Simulation summary

| Formula | Space group | Method | Result |
|---|---|---|---|
| Zn2CoF6 | R3, No. 146 | r²SCAN+U | elastic constant C15 0.4 GPa |
| BaSiO3 | C2/c, No. 15 | DFT (r2SCAN) | elastic constant C46 2.9 GPa |
| LiPtF6 | R-3, No. 148 | DFT (r2SCAN) | elastic constant C15 0.0 GPa |
| CaLaInSn | Pmmm, No. 47 | DFT (r2SCAN) | elastic constant C44 27.0 GPa; elastic constant C55 34.1 GPa; elastic constant C66 37.9 GPa |
| La2MnAl3 | R-3m, No. 166 | DFT (r2SCAN) | elastic constant C11 125 GPa; elastic constant C12 27.6 GPa; elastic constant C13 39.4 GPa; elastic constant C33 124 GPa; elastic constant C44 47.9 GPa; elastic constant C14 -3.3 GPa |
| BiNb3(PO4)6 | R3 | DFT (r2SCAN) | elastic constant C11 104 GPa; elastic constant C12 30.5 GPa; elastic constant C13 41.4 GPa; elastic constant C33 70.8 GPa; elastic constant C44 45.0 GPa; elastic constant C14 -14.8 GPa |
| C22H18Cl2N2Pd | P-1, No. 2 | r²SCAN+rVV10 | elastic constant C24 1.0 GPa; elastic constant C25 2.2 GPa; elastic constant C26 0.4 GPa; elastic constant C34 7.1 GPa; elastic constant C35 -0.1 GPa; elastic constant C36 1.6 GPa |
| La2(CN2)3 | R-3c, No. 167 | DFT (r2SCAN) | elastic constant C11 66.9 GPa; elastic constant C12 55.1 GPa; elastic constant C13 63.5 GPa; elastic constant C33 179 GPa; elastic constant C44 15.8 GPa; elastic constant C14 1.4 GPa |
| Ta2V3P2 | C2/m, No. 12 | DFT (r2SCAN) | elastic constant C11 321 GPa; elastic constant C12 166 GPa; elastic constant C13 197 GPa; elastic constant C22 330 GPa; elastic constant C23 196 GPa; elastic constant C33 284 GPa |
| C9H14O2 | P21, No. 4 | r²SCAN+rVV10 | elastic constant C44 9.8 GPa; elastic constant C55 7.4 GPa; elastic constant C66 6.8 GPa; elastic constant C15 -1.5 GPa; elastic constant C25 -2.1 GPa; elastic constant C35 -0.7 GPa |
| Sm2SiO4Te | Pbcm | DFT (r2SCAN) | elastic constant C11 228 GPa; elastic constant C12 94.7 GPa; elastic constant C13 72.1 GPa; elastic constant C22 194 GPa; elastic constant C23 70.8 GPa; elastic constant C33 190 GPa |
| La2NiRh3 | R-3m, No. 166 | DFT (r2SCAN) | elastic constant C11 200 GPa; elastic constant C12 103 GPa; elastic constant C13 103 GPa; elastic constant C33 216 GPa; elastic constant C44 31.0 GPa; elastic constant C14 11.8 GPa |